We ran r2SCAN meta-GGA on a (20-1)-oriented monoclinic Zr2Cr3Mn surface (C2/m) (terminated by half a layer of Cr over Zr) and found that its mean in-plane tensile surface stress is 0.1 N/m.